rhombohedral CuInO2 (01-12) on top of cubic PbSe (110)
functional: r²SCAN+rVV10 with HSE06 band edges
valence offset (film less substrate): -0.75 eV

La2CuO4 (Cmce), Cu and La on each other's sites, charge: 0
functional: r²SCAN
energy to exchange two nearby atoms: 3.70 eV